We ran r2SCAN on Ti2Mn5FeB2 in P4/mbm and found that its shortest Mn–B bond length is 2.16 Å, its shortest Mn–Fe bond length is 2.49 Å and its shortest Ti–B bond length is 2.54 Å. When Ca3Ag11 in Immm is calculated with r2SCAN, the real relative permittivity (n² − k²) at 633 nm is -15 and the Im(ε) at 633 nm is 7.4. We ran PBEsol on LuNbS4 in C2/c and found that its volume per atom is 20 Å3/atom. We ran HSE06+D3(BJ) on W3TaS2Se4Te2 in P3m1 and found that its density of states N(E) averaged over approximately E_F ± 0.4 eV is 0.234 states/eV per atom.